Calculated properties

- Cd5Fe18O32 (space group R3m, no. 160): r2SCAN+U density 5.39 g/cm³, energy above competing phases 51 meV/atom
- chalcopyrite AgGaTe2: r2SCAN+rVV10 density 5.95 g/cm³, energy above competing phases -27 meV/atom, cohesive energy 3.09 eV/atom [experiment: density = 6.05 g/cm³ (chalcopyrite, X-ray), cohesive energy = 2.81 eV per atom (heat of atomization)]
- Ba4Ir6O19 (space group I23, no. 197): r²SCAN density 7.94 g/cm³, energy above competing phases -9 meV/atom, cohesive energy 5.19 eV/atom, states at Fermi level 0.28 per eV per atom
- MnFeB2 (space group Pmc21): r²SCAN density 6.61 g/cm³, energy above competing phases 19 meV/atom, cohesive energy 5.43 eV/atom, states at Fermi level 0.46 per eV per atom
- a-Hf0.46Zr0.36Al0.18O1.56N0.233: r2SCAN+rVV10 (remark: a learned potential made the glass) density 7.18 g/cm³
- Sn4SiGe5 (space group R3m, no. 160): r²SCAN density 5.278 g/cm³, mean distance to the nearest neighbour 2.538 Å, lattice constant a 4.254 Å, lattice constant c 52.16 Å, mean distance from Si to its 4 nearest neighbours 2.514 Å, mean distance from Ge to its 4 nearest neighbours 2.588 Å
- Sr3TiNb4O15 (space group Pc): r2SCAN+rVV10 density 5.02 g/cm³, energy above competing phases 44 meV/atom, cohesive energy 6.71 eV/atom
- vacancy-ordered double perovskite Rb2ZrI6 (space group Fm-3m): r2SCAN+rVV10 density 4.48 g/cm³, energy above competing phases 9 meV/atom, cohesive energy 3.21 eV/atom
- Ba15PbO4F24 (space group Cm, no. 8): PBE0 density 4.90 g/cm³, energy above competing phases 54 meV/atom
- a-Ge28Sb17S55: a learned potential density 3.613 g/cm³, number density 37.091 atoms/nm³, mean coordination 2.736
- AuI3 (space group P21/c, no. 14): r2SCAN+rVV10 density 6.47 g/cm³, energy above competing phases -22 meV/atom, cohesive energy 2.09 eV/atom
- amorphous 56.5Al2O3-17.4La2O3-15.7HfO2-10.4ZrO2 (mol%): r2SCAN+rVV10 (remark: a learned potential made the glass) density 4.793 g/cm³, Young's modulus 124.196 GPa, mean coordination of the cations 5.317, mean bond length 2.047 Å, formation energy -3.427 eV/atom